Calculated properties

PBEsol predicts that HgAg2GeS3Se [#8] has a volume of the conventional unit cell of 370.7 Å³ and a number of formula units Z of 2.

PBE predicts that PdPtTa6 [#123] has a cell volume of 139.2 Å³ and a number of atoms in the cell of 8.

mBEEF predicts that Ga2Al3P3As2 [Imm2] has a unit cell volume of 427.2 Å³ and a number of formula units Z of 2.

r²SCAN predicts that Ta6EuO16 [#38] has a unit-cell volume (Z = 2) of 589.7 Å³ and a volume per atom of 12.82 Å³.

PET-OMAD-S (machine-learned potential) predicts that Au2CdSiSe4 [I-42m] has a cell volume (Z = 2) of 396.5 Å³.

r²SCAN+rVV10 predicts that Al5LiTe4 [#82] has a unit cell volume of 589.0 Å³, a number of formula units Z of 2 and a volume per atom of 29.45 Å³.

PBEsol predicts that GaCuZr [#216] has a cell volume V (12 atoms) of 206.9 Å³ and a volume per atom of 17.24 Å³.

revPBE+D3 predicts that ordered Mg0.5Cd0.25Hg0.25I2 [#6] has a conventional cell volume of 484.1 Å³ and a number of atoms in the cell of 12.

r²SCAN predicts that Ca3Se2Te [#164] has a unit cell volume (Z = 1) of 169.6 Å³.

r²SCAN gives BeCo2Ti [#123] a unit cell volume (Z = 1) of 43.88 Å³.

BEEF-vdW predicts that Zr6P3Se4S2 [C2/m] has a volume of the unit cell of 695.3 Å³, a number of atoms in the cell of 30 and a volume per atom of 23.18 Å³.

r²SCAN+rVV10 predicts that Mg2Li2Ge2Te5 [#164] has a cell volume of 276.2 Å³ and a number of atoms in the cell of 11.

r²SCAN predicts that Ga27As26Se [F-43m] has a unit cell volume of 4957 Å³, a number of formula units Z of 4 and a volume per atom of 22.95 Å³.

MACE-MPA-0 (machine-learned potential) gives NiRh2TiB [#123] a unit-cell volume (Z = 1) of 63.73 Å³.

PET-OMat-S (machine-learned potential) predicts that ZnWTa2 [#123] has a unit cell volume (4 atoms) of 66.83 Å³.

LDA gives Ag2S (silver sulfide) [#14] a volume of the unit cell (12 atoms) of 212.3 Å³.

LDA gives WC-type niobium nitride [#187] a conventional cell volume (Z = 1) of 20.96 Å³.

r²SCAN+SOC predicts that GaZrHf3Si [#5] has a volume of the unit cell of 230.9 Å³, a number of atoms in the cell of 12 and a volume per atom of 19.25 Å³.

r²SCAN predicts that Ir2Ti2Y [#139] has a volume of the conventional unit cell of 191.9 Å³, a number of atoms in the cell of 10 and a volume per atom of 19.19 Å³.

PBEsol gives rutile SnO2 [P42/mnm] a volume of the unit cell (6 atoms) of 72.69 Å³.

r²SCAN+rVV10 gives Bi5Rh4Ni [#63] a unit cell volume (40 atoms) of 818.0 Å³ and a volume per atom of 20.45 Å³.

r²SCAN predicts that Ga7Cu4La3 [#12] has a unit-cell volume of 530.3 Å³, a number of formula units Z of 2 and a volume per atom of 18.94 Å³.

PBE predicts that Ni2CoFe2 [#8] has a volume of the conventional unit cell (10 atoms) of 112.7 Å³.

r²SCAN predicts that CuNb [#123] has a conventional cell volume (Z = 1) of 29.55 Å³.